At the r2SCAN+rVV10 level, a Zr2Se(010) (Pnnm)/InGaSb2(100) (P-4m2) [zincblende (110)] stack shows a shortest nearest-neighbour distance across the interface of 2.73 Å and an interfacial dipole shift of -0.86 eV.